Calculated properties

When kieserite-type ZnSeO4·H2O (at 300 K) is calculated with r²SCAN, the cubic forces at classical thermal displacements percent of harmonic is 18.